Computed values

barium protactinium plutonium oxide (Ba4PaPu3O12) (space group No. 12); r²SCAN; cell volume per atom: 17 Å³/atom
InNi2SbO6 (space group No. 146), temperature: 300; Boltzmann equation in r2SCAN+rVV10 (remark: without scattering by spins); isotropic average of the lattice thermal conductivity tensor at room temperature (Boltzmann transport, r2SCAN meta-GGA): 14.18 W/m-K; smallest principal value of the lattice thermal conductivity tensor at room temperature from the Boltzmann transport equation with r²SCAN: 14.17 W/m-K; ratio of maximum to minimum directional lattice thermal conductivity at room temperature from the Boltzmann transport equation with the r2SCAN functional: 1.00
intermetallic Ag3Ga5 (space group No. 25); r²SCAN; formation energy from the elements: 0.1 eV/atom
Cu2LuLaO2Se2 (space group No. 99); PBEsol+U; calculated band gap: 1.3 eV
tantalum oxide (TaO2) (space group No. 88); r²SCAN; electronic dielectric constant: 9.11; ε0 − ε∞: 21.1; n: 3.02; Δn: 0.046; sub-bandgap reflectance: 0.252; electronic part of the polarisability (αel): 6.12 Å³ per formula unit
intermetallic Sc2MgNi2 (space group No. 71); r²SCAN; interband part of Im ε(ω) at a photon energy of 3 eV: 14; interband part of Im ε(ω) at a photon energy of 5 eV: 5.9
intermetallic Cr2Ni3Rh4 (space group No. 12); r²SCAN; 3d-projected local density of states at the Fermi level per eV per chromium atom: 0.82; 3d-projected local density of states at the Fermi level per eV per nickel atom: 0.97; 4d-projected local density of states at the Fermi level per eV per rhodium atom: 0.71
Cd4TeSe3 (space group No. 215); HSE; calculated lowest direct bandgap: 1.40 eV